First-principles data

Q: What does PBEsol+DMFT give for CoCu4 (C2/m)?
A: The electronic specific heat coefficient is 27.155 mJ/(mol K²).

Task: estimate the PBEsol+DMFT result for HfTi2Zn (No. 123).
Answer: electronic specific heat coefficient 13.300 mJ/(mol K²)

Task: estimate the r²SCAN result for Ba2Pt4AgIn3 (No. 115).
Answer: E above hull 38 meV atom⁻¹, cohesive energy 4.37 eV per atom, density of states at the Fermi level 0.47 per eV per atom, γ_band 11.0 mJ/(mol K²), density 10.37 g/cc and E_form (SOC) -0.647 eV per atom

Task: estimate the PBEsol+DMFT result for CoGe2N2S2 (No. 12) (under an applied pressure of 2 GPa).
Answer: electronic specific heat coefficient 9.702 mJ/(mol K²)

Q: What does PBEsol+DMFT give for LaScPd2InGa (No. 11)?
A: The electronic specific heat coefficient is 7.386 mJ/(mol K²).

Q: What does r2SCAN+rVV10 give for Ba4HfAs4 (P42/nmc)?
A: The CV at 50 K is 119.7 J/(mol K), the CV at 100 K is 181.8 J/(mol K), the CV at 200 K is 211.5 J/(mol K), the CV at 298 K is 218.7 J/(mol K), the CV at 600 K is 223.2 J/(mol K) and the CV at 1000 K is 224.1 J/(mol K).

Q: What does PBEsol+DMFT give for Co2AgS4 (No. 227) (under an applied pressure of 2.5 GPa)?
A: The electronic specific heat coefficient is 11.060 mJ/(mol K²).

Task: estimate the r²SCAN result for Ba6Pd2PtAg (No. 146).
Answer: E above hull 53 meV atom⁻¹, cohesive energy 3.37 eV per atom, density of states at the Fermi level 0.64 per eV per atom, γ_band 15.2 mJ/(mol K²), density 5.37 g/cc and E_form (SOC) -0.453 eV per atom

Task: estimate the r2SCAN, harmonic, at constant volume result for PbHf(BO3)2 (No. 148).
Answer: molar heat capacity at constant volume at 298 K (harmonic, r²SCAN) 165 J/(mol K)

Task: estimate the r²SCAN result for CaYAgGe (F-43m).
Answer: E above hull 109 meV atom⁻¹, cohesive energy 3.81 eV per atom, density of states at the Fermi level 0.34 per eV per atom, γ_band 3.16 mJ/(mol K²) and density 5.50 g/cc

Q: What does r²SCAN give for Mg6Ir5In (No. 65)?
A: The E above hull is 62 meV atom⁻¹, the cohesive energy is 4.36 eV per atom, the density of states at the Fermi level is 0.29 per eV per atom, the γ_band is 8.3 mJ/(mol K²), the density is 10.92 g/cc and the E_form (SOC) is -0.311 eV per atom.

Q: What does PBEsol+DMFT give for Zr2Ti2N3 (No. 12)?
A: The electronic specific heat coefficient is 9.429 mJ/(mol K²).

Task: estimate the r2SCAN+rVV10, quasi-harmonic to first order, at constant pressure, with the electrons' part, if any result for HfTi2S6 (No. 162).
Answer: r2SCAN-calculated heat capacity Cp at 300 K 203.4 J/(mol K)

Q: What does PET-MAD, harmonic, at constant volume, on a structure that the potential relaxed and DFT didn't give for Ta3Bi5 (No. 51)?
A: The harmonic heat capacity at 298 K by a learned potential is 196.0 J/(mol K).

Task: estimate the r²SCAN result for Sc2Cr2C3 (No. 12).
Answer: E above hull 29 meV atom⁻¹, cohesive energy 5.82 eV per atom, density of states at the Fermi level 0.38 per eV per atom, γ_band 6.23 mJ/(mol K²) and density 4.65 g/cc

Q: What does r²SCAN give for Ba8Pt2Au3 (No. 12)?
A: The E above hull is 19 meV atom⁻¹, the cohesive energy is 3.61 eV per atom, the density of states at the Fermi level is 0.72 per eV per atom, the γ_band is 22.0 mJ/(mol K²), the density is 6.05 g/cc and the E_form (SOC) is -0.663 eV per atom.